{"compound": "Sc2In6SnC", "space_group": "R-3m", "method": "r2SCAN meta-GGA", "density [g/cm^3]": 6.57, "formation energy with respect to competing phases [meV/atom]": 80, "cohesive energy [eV atom⁻¹]": 3.58, "total DOS at the Fermi energy [per eV per atom]": 0.54}
{"compound": "Ca2Rh5B4", "space_group": "Fmmm", "method": "r2SCAN meta-GGA", "enthalpy of formation [eV atom⁻¹]": -0.69}
{"compound": "FeHfCl6", "space_group": "P-31c", "method": "PBEsol+DMFT at 600 K", "share of the density of states projected onto magnetic ions at the poorer edge of that gap [%]": 4}
{"compound": "AgPdO3", "space_group": "Cmmm", "method": "r2SCAN meta-GGA", "remark": "the magnetic order is undecided", "magnetization M [μB per atom]": 0.06}
{"compound": "LuTiTaO6", "space_group": "Pna2_1", "method": "r2SCAN meta-GGA", "density [g/cm^3]": 8.04, "formation energy with respect to competing phases [meV/atom]": -4, "cohesive energy [eV atom⁻¹]": 7.24}
{"compound": "WSe3Br6", "space_group": "R-3", "method": "r2SCAN+rVV10", "density [g/cm^3]": 4.81, "formation energy with respect to competing phases [meV/atom]": 28, "cohesive energy [eV atom⁻¹]": 2.89}
{"compound": "HfSiSe (hafnium silicon selenide)", "space_group": "P4/nmm", "method": "r2SCAN+rVV10", "density [g/cm^3]": 8.74, "formation energy with respect to competing phases [meV/atom]": -62, "cohesive energy [eV atom⁻¹]": 5.86, "total DOS at the Fermi energy [per eV per atom]": 0.09, "lab value": "density = 8.65 g/cm³ (tetragonal, X-ray density)"}
{"compound": "LiInO2", "space_group": "I41/amd", "method": "GGA-PBEsol", "V/N [A^3/atom]": 10.8}